Computed values

| crystal | symmetry | case | theory | result |
|---|---|---|---|---|
| Ac₂TiP₂N₆ | R3̄m | - | r2SCAN shifted to the HSE06 gap | refractive index at long wavelengths 2.68; electronic permittivity 7.16; refractive index at 589 nm 2.88; birefringence at long wavelengths 0.116; birefringence at 589 nm 0.088; onset of direct absorption at 1 per μm 2.41 eV |
| RuIr₂Cu | P4/mmm | - | r2SCAN | states at the Fermi level per eV per atom of its element (Ru 4d) 0.93; states at the Fermi level per eV per atom of its element (Ir 5d) 0.91; states at the Fermi level per eV per atom of its element (Cu 3d) 0.27 |
| Ag₂MgGeS₂Te₂ | Fmm2 | - | PBEsol | lowest optical phonon at the zone centre (negative if imaginary) 30.89 cm⁻¹ |
| Al(SH)S | Pm | - | r2SCAN+rVV10 | energy above hull 46 meV/atom; cohesive energy 3.87 eV/atom; density 1.98 g/cm³ |
| W₂MoNi | P4/mmm | - | PBEsol | lowest optical phonon at the zone centre (negative if imaginary) 142.9 cm⁻¹; resistivity from phonons at 300 K (in the basal plane) 13.60 μΩ cm; resistivity from phonons at 300 K (along c) 14.66 μΩ cm; electron-phonon coupling constant λ 0.633; electrons' mean free path at 300 K 4.713 nm |
| Y₂Sc₂Si₂N | I4/mmm | - | r2SCAN | field gradient Vzz (Y) -4.17 ×10²¹ V/m²; field gradient's asymmetry (Y) 0.00; field gradient Vzz (Sc) -9.17 ×10²¹ V/m²; field gradient's asymmetry (Sc) 0.15; quadrupole coupling size (Sc) 48.8 MHz; highest NQR line (Sc) 10.4 MHz |
| K2TiF6 | P-3m1 | (0001) surface, ending in K over 3 F, from the bulk band edges | r2SCAN | surface electron affinity 3.00 eV |
| TlMgAlCl₆ | P312 | - | r2SCAN shifted to the HSE06 gap+SOC | refractive index at long wavelengths 1.78; electronic permittivity 3.15; refractive index at 589 nm 1.81; birefringence at long wavelengths 0.032; birefringence at 589 nm 0.036; Abbe number 33 |
| Mg₃ZrIr₄ | Im3̄m | - | r2SCAN | states at Fermi level with spin-orbit coupling 0.29 per eV per atom; cohesive energy with spin-orbit coupling 5.11 eV/atom |
| Mg₂Pd₃Ga | Cmmm | - | r2SCAN | field gradient Vzz (Ga) -0.55 ×10²¹ V/m²; field gradient's asymmetry (Ga) 0.02; quadrupole coupling size (Ga) 2.27 MHz; highest NQR line (Ga) 1.13 MHz |
| Rb₂MgGeTe₄ | I4̄2m | - | r2SCAN+rVV10 shifted to the HSE06 gap | computed onset above band gap 0.73 eV; onset of direct absorption at 10 per μm 2.58 eV; direct absorption at 589 nm 0.42 per μm; efficiency of an ideal solar cell 0.5 μm thick by direct absorption 12.3 % |
| MgPd₄Sb | C2/m | - | r2SCAN | resistivity times mean free path along worst axis 13.8 ×10⁻¹⁶ Ω m² |